Calculated properties

1. BaRhRuSn2 [P4/nmm]: MS-B86bl cell volume V 232.3 Å³, number of atoms in the cell 10
2. MoPtTe4 [P-6m2]: r²SCAN+rVV10 cell volume V 156.2 Å³, number of formula units Z 1, volume per atom 26.04 Å³
3. In₃SnO₆ [R3]: r²SCAN+rVV10 cell volume V (hexagonal axes, Z = 3) 387.9 Å³, volume per atom 12.93 Å³
4. InRhF₆ [R-3]: DFT-r2SCAN cell volume V (hexagonal axes, Z = 3) 312.7 Å³
5. ordered Mg₀.₃₇₅Cd₀.₆₂₅O [Pm]: DFT-PBEsol cell volume V 233.1 Å³, number of atoms in the cell 16
6. CsKYTaO₅ [P4/nmm]: DFT-r2SCAN cell volume V 302.0 Å³, number of formula units Z 2
7. TaSiC₂ [R3m]: PET-OMAD-S (machine-learned potential) cell volume V (hexagonal axes) 146.4 Å³, number of formula units Z 3
8. ordered Ge₀.₁Si₀.₉ [R3m]: DFT-PBEsol cell volume V (hexagonal axes, 30 atoms) 608.5 Å³
9. CaH2 [P42/mnm]: DFT-PBEsol cell volume V 91.13 Å³, number of atoms in the cell 6
10. Sc3BBi [Pm-3m]: MACE-MPA-0 (machine-learned potential) cell volume V 102.4 Å³, number of formula units Z 1
11. ZrSSe [P2₁/m]: PET-OMAD-S+D3(BJ) (machine-learned potential) cell volume V 129.8 Å³, number of atoms in the cell 6
12. Mn₂VI₆ [Pnnm]: r²SCAN+U+rVV10 cell volume V 591.8 Å³, number of atoms in the cell 18, volume per atom 32.88 Å³
13. CsNaOsO4 [I-4]: DFT-PBEsol cell volume V 322.2 Å³, number of formula units Z 2
14. Sr3Sc2Cu2O5Se2 [I4/mmm]: DFT-PBEsol cell volume V 439.3 Å³, number of atoms in the cell 28
15. ordered Mg₀.₇₅Cd₀.₂₅Se [P-43m]: DFT-r2SCAN cell volume V 215.2 Å³, number of atoms in the cell 8, volume per atom 26.89 Å³
16. La₂Ru₂SiGe [Imma]: DFT-r2SCAN cell volume V 526.2 Å³, number of formula units Z 4